* monoclinic CuP2MoSe6 (#5): rev-vdW-DF2 cell volume (20 atoms) 452.1 Å³
* rhombohedral NiCu3Al7 (#160): r²SCAN cell volume (hexagonal axes, 33 atoms) 494.7 Å³
* tetragonal Fr5CuO2S (#123): optPBE-vdW cell volume 349.7 Å³, number of formula units Z 1
* tetragonal BaGa2Te4 (#125): r²SCAN+rVV10 cell volume (Z = 2) 485.7 Å³
* tetragonal TaCu2Au3 (#123): r²SCAN cell volume 92.64 Å³, number of formula units Z 1
* rhombohedral SrZnSi2O6 (#148): r²SCAN cell volume (hexagonal axes, Z = 3) 363.0 Å³, volume per atom 12.10 Å³
* A15 Nb3Pt (#223): vdW-DF-cx cell volume 136.2 Å³, number of formula units Z 2
* orthorhombic GaAl3PSb3 (#38): PBE+D4 cell volume 426.0 Å³, number of formula units Z 2
* orthorhombic BaAg2Ga6 (#71): r²SCAN cell volume 386.6 Å³, number of atoms in the cell 18, volume per atom 21.48 Å³
* Pd5Ge (C2/m): r²SCAN+rVV10 cell volume (Z = 4) 353.5 Å³
* Ta2NbSiC4 (P3m1): PET-MAD-S 1.6 (machine-learned potential) cell volume 105.4 Å³, number of atoms in the cell 8
* orthorhombic HfTi2Pt4Sb4 (#39): r²SCAN cell volume (44 atoms) 961.0 Å³, volume per atom 21.84 Å³
* rhombohedral Ga2SbBr (#166): GGA-PBEsol cell volume (hexagonal axes) 298.5 Å³, number of formula units Z 3, volume per atom 24.88 Å³
* monoclinic BaGe7N10 (#7): r²SCAN+rVV10 cell volume (Z = 2) 496.1 Å³
* rhombohedral Ca4N2HBr (#166): rMS-RPBEl cell volume (hexagonal axes) 460.4 Å³, number of atoms in the cell 24, volume per atom 19.18 Å³
* K6RuF12 (R-3): r²SCAN cell volume (hexagonal axes) 1177 Å³, number of atoms in the cell 57
* tetragonal Na2SiSTe2 (#107): GGA-PBEsol cell volume 328.9 Å³, number of atoms in the cell 12
* cubic Ir6Al2B (#225): PET-MAD-S 1.6 (machine-learned potential) cell volume 489.0 Å³, number of atoms in the cell 36
* rock-salt GeSe (Fm-3m): GGA-PBEsol cell volume (Z = 4) 171.9 Å³
* monoclinic KMgCuSe2 (#13): r²SCAN+SOC cell volume 264.0 Å³, number of formula units Z 2
* orthorhombic MoWRh4Cu2 (#65): r²SCAN cell volume 217.9 Å³, number of atoms in the cell 16
* triclinic C6H4F4Br2As2 (#2): rVV10 cell volume 281.8 Å³, number of formula units Z 1, volume per atom 15.66 Å³
* tetragonal BaMgTiTe4 (#82): r²SCAN+rVV10 cell volume (14 atoms) 513.5 Å³, volume per atom 36.68 Å³
* cubic SrPtAl (#198): r²SCAN cell volume (12 atoms) 302.8 Å³